At the r2SCAN+rVV10 level, beta-GaS shows a conventional cell volume of 172.7 Å³, a number of formula units Z of 4 and a volume per atom of 21.59 Å³.